r²SCAN+rVV10 predicts that a film of cubic ZnAl2O4(111) on hexagonal MoS2(0001) has a shortest distance across of 2.27 Å.

r²SCAN+rVV10 gives rhombohedral GaIn4Tl3I8 (R-3m, rhombohedral) an electrons per atom (filled shells, Ga 4s) of 2.0, a band centre from the valence band top (filled shells, Ga 4s) of -4.23 eV, an electrons per atom (filled shells, Ga 4p) of 1.0, an electrons per atom (filled shells, I 5p) of 5.2 and a band centre from the valence band top (filled shells, I 5p) of -2.56 eV.

DFT (LDA) predicts that trigonal SnAlCaH (P3m1, trigonal) has an electron effective mass of 0.21 m_e.

DFT-r2SCAN gives monoclinic Ta2La5O12 (C2/m, monoclinic) a field gradient Vzz (Ta) of -22.3 ×10²¹ V/m², a field gradient's asymmetry (Ta) of 0.41, a quadrupole coupling size (Ta) of 1712 MHz and a highest NQR line (Ta) of 361 MHz.

r²SCAN+U gives hexagonal KMnCO3F (P-6c2, hexagonal) a largest spin moment within a sphere of 4.21 μB and a best other order less best altermagnet of -2.8 meV per magnetic atom.

PET-OMat-S (machine-learned potential) predicts that tetragonal ordered W0.125Mo0.875 (I4/mmm, tetragonal) has a bulk modulus of 253 GPa.

r²SCAN+rVV10 with HSE06 band edges gives a Mg_Y center in orthorhombic AgYBaSe3 (Cmcm, orthorhombic) (in the growth environment that most promotes this defect) a formation energy with Fermi level in mid gap of 0.09 eV.

r²SCAN+U predicts that orthorhombic MoIn2O5 (Immm, orthorhombic) has a largest atomic moment of 1.00 μB, a magnetisation of 0.00 T, a size of the spin polarisation at Fermi level of 0.00 % and a lead of parallel spins over the best other order of -27 meV per magnetic atom.